[r²SCAN+rVV10] TlAgCa2Br6 (R3): electron mass m* in the basal (ab) plane = 0.64 m0, me* along c = 3.0 m0
[HSE06] rutile GeO2 (P42/mnm), vacancy of O next to a vacancy of O: pairing energy for V(O)^{×} + V(O)^{••} ⇌ (V(O)-V(O))^{••} (energy released on pairing) = 1.92 eV, pairing energy for V(O)^{×} + V(O)^{•} ⇌ (V(O)-V(O))^{•} (energy released on pairing) = 1.70 eV, pairing energy for V(O)^{×} + V(O)^{×} ⇌ (V(O)-V(O))^{×} (energy released on pairing) = 1.19 eV
[HSE06 + spin-orbit coupling] La4N2Te2S (C2/m): σ/τ at zero doping and T = 600 K = 0.00015 ×10¹⁸ per Ω m s, σ/τ at zero doping and T = 900 K = 0.0094 ×10¹⁸ per Ω m s
[r²SCAN + spin-orbit coupling] Pb4ZrTi3O12 (I4mm), p-type carriers: maximum PF/τ at 300 K = 7.0 ×10¹⁰ W/(m K² s), maximum PF/τ at 600 K = 18 ×10¹⁰ W/(m K² s), maximum PF/τ at 900 K = 32 ×10¹⁰ W/(m K² s)
[r2SCAN] SiP, ultrathin sheet, double layer, interlayer rotation 180°, P at the Si top site: VBM depth below vacuum = 5.76 eV
[r²SCAN+rVV10] AgGaTe3 (C2/c): electron density-of-states effective mass = 1.3 m0, effective density of states at the conduction band edge at 300 K = 3.5e+19 per cm³, energy distance from the lowest conduction band to the next = 0.00 eV, hole effective mass = 0.33 m0, density of states effective mass of holes = 0.87 m0, Nv at 300 K = 2e+19 per cm³
[r²SCAN with HSE06 band edges] gallium arsenide (001)–TaMoN interface (remark: this method failed its lab check): n-type Schottky barrier height = 0.56 eV, p-type Schottky barrier height = 0.66 eV
[r²SCAN+rVV10] TlErP2Se6 (P21): elastic tensor component C44 = 21.6 GPa, elastic tensor component C55 = 12.7 GPa, elastic tensor component C66 = 19.9 GPa, elastic tensor component C15 = 0.3 GPa, elastic tensor component C25 = 2.4 GPa, elastic tensor component C35 = 3.5 GPa
[r²SCAN+rVV10] Pnnm FeP2(001) on P63/mmc AgCoO2(0001): work of separation per unit area = 2.28 J/m², minimum interfacial distance = 2.43 Å, interface dipole barrier = 0.92 eV
[r²SCAN+rVV10] Ac2CdBr8 (C2/m): convex hull distance ΔE_hull = 59 meV per atom, cohesive energy = 3.86 eV atom⁻¹, calculated density = 5.53 g/cm³, ΔHf (incl. SOC) = -1.961 eV atom⁻¹
[r²SCAN with HSE06 band edges] TiSn2O4 (P4_2/mbc), vanadium dopant on a titanium site: ZPL (e⁻ capture at q = 0) = 1.06 eV, Franck–Condon relaxation energy on electron trapping by the 0 charge state = 0.65 eV, mean phonon energy Eph for capture of an electron by the 0 charge state = 65 meV, lower bound on the electron–phonon coupling strength (Huang–Rhys S) for electron capture at defect charge 0 = 10.0, configuration-coordinate crossing-point barrier for electron capture by the 0 charge state = 0.07 eV
[r²SCAN+rVV10 with HSE06 band edges] single-layer h-BN supported on palladium(110): n-type Schottky barrier height = 2.639 eV, p-type Schottky barrier height = 2.981 eV
[r2SCAN] GdP5 (P2_1/m), absolute temperature 300 K: cubic force at classical thermal amplitudes (% of harmonic) = 16, Γ_4ph as a percentage of Γ_total for heat-carrying phonons = 3, off-diagonal contribution to lattice thermal conductivity in percent = 1
[LDA] Rb2SrSnTe4 (I-42m) (remark: doubtful: it includes the strain energy of another functional's geometry): ΔHf = -0.90 eV atom⁻¹
[rVV10] ZnPS3 (P-1): electron effective mass = 0.40 m0
[MS1] WAl5 (R-3c): V/N = 15.3 Å3/atom
[r2SCAN] Sr2CuO2Br2 (I4/mmm): Néel transition temperature = 196 K, magnetic transition temperature from mean-field theory (MFT) = 399 K, asymptotic Curie temperature = -269 K, bandwidth of spin-wave excitations = 461 meV, largest spin-wave velocity = 150 km s⁻¹
[r²SCAN with HSE06 band edges] Y3ScO6 (Ia-3), chlorine dopant on an oxygen site: number of unpaired electrons in the +1 charge state = 0.00, number of unpaired electrons in the 0 charge state = 1, number of unpaired electrons in the -1 charge state = 0.00
[r2SCAN] Cs2Nb3F9 (C2/m): first-neighbor distance r(Nb–F) = 2.05 Å, first-neighbor distance r(Cs–F) = 2.85 Å
[r²SCAN+rVV10] CsPaCl5 (C2/c): electron effective mass = 24.00 m0
[r2SCAN] Sc4InSnC2 (P-6m2): calculated density = 4.937 g/cm³, average nearest-neighbour interatomic distance = 2.514 Å, unit-cell parameter a = 3.362 Å, cell parameter along the c axis = 15.03 Å, mean bond length between the Sc site and its 3 nearest neighbours = 2.292 Å
[r2SCAN] Sr2LaF7 (P3m1): bulk modulus divided by modulus of rigidity = 2.95, longitudinal wave speed cL = 5.06 km s⁻¹, transverse speed of sound = 2.45 km s⁻¹, average sound velocity = 2.75 km s⁻¹, Debye characteristic temperature = 333 K, minimum lattice thermal conductivity = 0.92 W m-1 K-1
[r2SCAN] SrAu6Ga2 (C2/m): ε″ (interband, 3 eV) = 7.8, ε″ (interband, 5 eV) = 4.8
[r2SCAN] Pd4Zn (R-3m): DOS(EF) = 0.72 per eV per atom